Computed values

formula  symmetry  system  theory  result  experimental value
hexagonal In₂BaAs₂  P6₃/mmc, #194  -  HSE06 hybrid DFT  theoretical bandgap 0.1 eV  -
3C-SiC  F-43m  -1.2% biaxial strain in the (001) plane  PBEsol+D3(BJ)  electron band mass 0.27 m_0  unstrained SiC (3C, F-43m): electron mass = 0.32 m_e (conductivity)
tetragonal FeCs₃O₅  I4/mcm, #140  -  r2SCAN+U  crystallographic density Dx 4.46 g/cm3; E_hull (compound itself excluded from the hull) 109 meV/atom  -
hexagonal Zn₃Cu₂La  P6/mmm, #191  -  r2SCAN meta-GGA  net spin moment 0.0 μB/atom  -